Computed values

YbHgSn (P63mc), (11-20) surface, 4.8 Å film by r2SCAN (remark: 4f levels left out) → calculated band gap 0.00 eV
ordered In0.2Al0.8Sb (#82) by r2SCAN0 → calculated band gap 2.50 eV
Mg4Bi2AsPO12 (#38), at 1.5 GPa by r2SCAN → calculated band gap 4.20 eV
C4H6MnO5 (#33) by HSE06 → calculated band gap 4.87 eV
CuZnP4O12 (#15) by HSE06 → calculated band gap 4.37 eV
ordered Sc1.5Ga0.5N (#194) by r2SCANh → calculated band gap 0.00 eV
Hf2ZrSnS7Te (Pm), 2 + 2 superlattice by r2SCAN+D3(BJ) → calculated band gap 0.00 eV
CaCdCu4O6 (#25), -3% biaxial strain in the (100) plane by OFR2 → calculated band gap 0.00 eV
titanium diphosphate (#43) by HSE06 → calculated band gap 5.67 eV
Ca2SF2 (#139) by HSE06 → calculated band gap 4.37 eV
Mg2Fe2Tc2O9 (#165) by r2SCAN → calculated band gap 1.21 eV
barium dicarbide (#15) by r2SCAN → calculated band gap 2.33 eV
AgInTe1.8Se0.2 (#122), substitutionally disordered alloy by HSE06 → calculated band gap 0.95 eV
Y2PdS (Cmcm) by r2SCAN → calculated band gap 0.00 eV
Pb3CdSnS5 (11-20) surface (#160), 6.1 Å film by HSE06 → calculated band gap 0.68 eV
CdMoO2(PO4) (#14) by HSE06 → calculated band gap 3.13 eV
HfSnTeS3, ultrathin sheet by HISS → calculated band gap 0.00 eV
Cs3Rh2O4 (#63) by r2SCAN → calculated band gap 0.31 eV
Hg3AuSi2OF13 (#1) by HSEsol → calculated band gap 2.56 eV
Magnéli phase V5O9 (P-1) by HSE06 → calculated band gap 0.84 eV; vs experiment: band gap = 0.2 eV
CsK2(CO3)2 (C2/m) by HSE06 → calculated band gap 0.00 eV
LaFeO2(O2) (#2) by HSE06 → calculated band gap 3.44 eV
Rb2ClF6 (#139) by HSE06 → calculated band gap 2.05 eV
Sc6GeS5 (#12) by HSE06 → calculated band gap 0.00 eV
Mn2FeMoO6 (R3) by r2SCAN (remark: doubtful) → calculated band gap 0.36 eV
Ag3ReCl8 (C222) by r2SCAN+rVV10 → calculated band gap 0.00 eV
Cd2Zn3Te5 (I-4m2) by r2SCAN → calculated band gap 1.42 eV; vs experiment: Cd0.4Zn0.6Te (alloy, zincblende, F-43m): optical gap = 1.7 eV (film, direct, thermally evaporated, annealed at 400 C in Ar, UV-VIS-NIR spectroscopy)
Rb3ReO4 (#44) by TASK → calculated band gap 2.52 eV
AuGaSb (P-1) by HSE06 → calculated band gap 0.00 eV
Y2InSbO7 (#74) by HSE06 → calculated band gap 4.03 eV; vs experiment: Y2InSbO7 (pyrochlore, Fd-3m): optical gap = 2.62 eV
CaTi3O7 (#11) by HSE06 → calculated band gap 4.35 eV
Ta5WRu4 (P4/mmm) by r2SCAN → calculated band gap 0.00 eV